DFT results

compound & space group & theory & band gap used in the calculation (HSE06 with spin-orbit coupling) [eV] \\
\hline
LaHBr$_{2}$ & P6$_{3}$/mmc & r2SCAN's bands fitted to HSE06's (with spin-orbit coupling) & 4.83 \\